First-principles data

crystal; functional; minimum distance across the interface d_min [Å]; dipole potential step across the interface [eV]
P63/mmc Co(10-10) on P4/nmm CaHBr(001); r2SCAN+rVV10; 2.60; 1.18
Fm-3m Ac(110) on P-4m2 Ga2AsP(100) [zincblende (110)], fit 4; r2SCAN+rVV10; 2.85; -1.76